Calculated properties

Pd2SnS3 (space group P-3m1), 119Sn Mössbauer spectrum by r²SCAN -> isomer shift against CaSnO3 or SnO2 (Sn) 2.94 mm/s, quadrupole splitting (Sn) 0.85 mm/s, field gradient Vzz (Sn) -10.2 ×10²¹ V/m², field gradient's asymmetry (Sn) 0.00
barium rhodium nitride (Ba<sub>2</sub>RhN<sub>2</sub>) (space group I4/mmm), (101) surface, Ba termination above N by r²SCAN -> moment within spheres of topmost atoms (Rh) 0.33 μB
ZnSiPSb (space group Cc), +1.5% biaxial strain parallel to (001) by r²SCAN -> lowest optical phonon at the zone centre (negative if imaginary) 77.45 cm⁻¹
Ba6PSe2Br3 (space group C2/m) by r²SCAN+rVV10 -> plasma frequency 3.16 eV, rms Fermi velocity 6.40 ×10⁵ m/s, resistivity times mean free path 32.3 ×10⁻¹⁶ Ω m², lowest plasma frequency 2.93 eV, highest plasma frequency 3.31 eV, resistivity times mean free path along best axis 30.1 ×10⁻¹⁶ Ω m²